Computed values

When K3Cu2Cl6 (Immm) is calculated with r2SCAN, the Néel transition temperature is 50 K and the mean-field critical temperature is 82 K.